Calculated properties

compound; space group; functional; remark; result
Lu6TeO12; R-3; rev-vdW-DF2; -; "unit cell volume (hexagonal axes, Z = 3) 739.9 Å³; volume per atom 12.98 Å³"
AgF3Li2; P-3m1; LAK; doubtful: the cell isn't fully relaxed; "unit cell volume 60.58 Å³; number of formula units Z 1"
LiSe2Zr; P-3m1; HSEsol; -; "unit cell volume (Z = 1) 77.47 Å³; volume per atom 19.37 Å³"
CuO2Sr; Cmmm; GAM; -; "unit cell volume 113.3 Å³; number of atoms in the cell 8; volume per atom 14.16 Å³"
HfIn5Lu2; Cmmm; PET-OMAD-S (machine-learned potential); -; "unit cell volume (Z = 2) 365.0 Å³; volume per atom 22.81 Å³"
marcasite-type FeSe2; Pnnm; rVV10; -; unit cell volume (Z = 2) 104.3 Å³
galena (PbS); Fm-3m; GGA-PBEsol; -; unit cell volume (Z = 4) 211.5 Å³
Ba2O4Ta; I4/mmm; r2SCAN meta-GGA; -; "unit cell volume (Z = 2) 224.1 Å³; volume per atom 16.01 Å³"
Pb2SeTe; Pmn2_1; rev-vdW-DF2; -; "unit cell volume 257.6 Å³; number of atoms in the cell 8; volume per atom 32.20 Å³"
F3O3Sb2; R32; r2SCAN+rVV10; -; "unit cell volume (hexagonal axes) 361.2 Å³; number of formula units Z 3"
BaHfO6SrTi; F-43m; SCAN; -; "unit cell volume 525.8 Å³; number of formula units Z 4"
B4ReW; P-6m2; r2SCAN meta-GGA; -; "unit cell volume 55.74 Å³; number of atoms in the cell 6"
C4N4NbTa6W; Fmm2; r2SCAN meta-GGA; -; unit cell volume (64 atoms) 703.5 Å³
Co2NiRuSi8; Cm; MACE-MPA-0 (machine-learned potential); -; "unit cell volume 326.6 Å³; number of formula units Z 2"
CH7N7O4; Pc; rVV10; doubtful: the cell isn't fully relaxed; unit cell volume (Z = 2) 343.3 Å³
MgTe2Zn; P6_3mc; GGA-PBE; -; "unit cell volume 262.8 Å³; number of formula units Z 2"